orthorhombic Ti2N2O (Cmc2_1) | SevenNet-0 (machine-learned potential) | cell volume 329.7 Å³ | number of formula units Z 4
cubic AgAl3 (Pm-3m) | r2SCAN | cell volume (4 atoms) 66.02 Å³
Rb5AuI4 (I4/mmm) | PBEsol | cell volume 944.0 Å³ | number of atoms in the cell 20
orthorhombic Ni2GaOF5 (Pmn2_1) | r2SCAN+U | cell volume 196.0 Å³ | number of atoms in the cell 18
rhombohedral ordered Si1.5Ge1.5N4 (R3) | PET-MAD-S 1.6 (machine-learned potential) | cell volume (hexagonal axes, 42 atoms) 435.0 Å³
triclinic CoPd2Sb8 (P-1) | PBEsol | cell volume 252.0 Å³ | number of formula units Z 1
tetragonal FeAgO4 (I-4) | r2SCAN | cell volume 168.1 Å³ | number of formula units Z 2
NiW2O7 (Pa-3) | r2SCAN+U+rVV10 | cell volume (Z = 4) 667.2 Å³
trigonal LaAgOS (lanthanum silver oxysulfide) (P3m1) | PBE | cell volume (4 atoms) 89.83 Å³
orthorhombic LaAu2ZnAl (F222) | SOGGA | cell volume (20 atoms) 404.8 Å³
monoclinic BiMnO(PO4) (P2_1/c) | r2SCAN+U | cell volume (32 atoms) 431.4 Å³
hexagonal Ta2MoN3 (P-6m2) | r2SCAN | cell volume 63.65 Å³ | number of atoms in the cell 6
K4I3F (Pm-3m) | PBEsol | cell volume 314.7 Å³ | number of formula units Z 1
hexagonal ZrSSe (P6_3mc) | rev-vdW-DF2 | cell volume 144.8 Å³ | number of formula units Z 2 | volume per atom 24.14 Å³
orthorhombic Ta4W3Al (Pmmm) | r2SCAN | cell volume 134.4 Å³ | number of atoms in the cell 8
Mg2Cd2Te3Se (C2) | r2SCAN+rVV10 | cell volume (16 atoms) 514.1 Å³